Simulation summary

## 1:2 ordered perovskite barium magnesium niobate, hydrogen interstitial (H<sub>i</sub>)
r2SCAN with HSE06 band edges results
remark: further charges may be stable
no. of unpaired e⁻ (charge +1): 0.00
no. of unpaired e⁻ (charge 0): 1

## Al<sub>2</sub>SiTe [I-42d], aluminum-site cerium (Ce<sub>Al</sub>)
r2SCAN+rVV10 with HSE06 band edges results
no. of unpaired e⁻ (charge +2): 1
no. of unpaired e⁻ (charge 0): 1

## IrV3O9 [C2/c], C on O's site, site 8f at 0.1 0.39 0.91
r2SCAN with HSE06 band edges results
remark: further charges may be stable
no. of unpaired e⁻ (charge +2): 0.00
no. of unpaired e⁻ (charge +1): 1

## baddeleyite titanium dioxide, titanium-site aluminum (Al<sub>Ti</sub>)
r2SCAN with HSE06 band edges results
no. of unpaired e⁻ (charge +1): 0.00
no. of unpaired e⁻ (charge 0): 1
no. of unpaired e⁻ (charge -1): 0.00

## Na<sub>2</sub>BeSiO<sub>4</sub> [P2<sub>1</sub>/c], oxygen-site nitrogen (N<sub>O</sub>), 4e (0.44, 0.17, 0.93)
r2SCAN with HSE06 band edges results
remark: further charges may be stable
no. of unpaired e⁻ (charge 0): 1
no. of unpaired e⁻ (charge -1): 0.00

## Ba2YTaO6 [Fm-3m], W on Ta's site
r2SCAN with HSE06 band edges results
remark: further charges may be stable; The perfect crystal gains by a distortion that a defect or a carrier set off in another calculation, so it is probably unstable at 0 K, and these numbers are for the undistorted form
no. of unpaired e⁻ (charge +1): 0.00
no. of unpaired e⁻ (charge 0): 1
no. of unpaired e⁻ (charge -1): 2
no. of unpaired e⁻ (charge -2): 3

## Ba<sub>2</sub>LaSbO<sub>6</sub> [R-3], antimony-site silicon (Si<sub>Sb</sub>)
r2SCAN with HSE06 band edges results
no. of unpaired e⁻ (charge +3): 0.00
no. of unpaired e⁻ (charge +2): 1
no. of unpaired e⁻ (charge 0): 1
no. of unpaired e⁻ (charge -1): 0.00

## tetragonal barium magnesium disilicate, magnesium on the barium site (Mg<sub>Ba</sub>)
r2SCAN with HSE06 band edges results
no. of unpaired e⁻ (charge +1): 1
no. of unpaired e⁻ (charge 0): 0.00
no. of unpaired e⁻ (charge -1): 1